Computed values

WC run on Mg2HfZrRh2Ga2 in #42 finished: density of states N(E) averaged over approximately E_F ± 0.4 eV = 0.483 states/eV per atom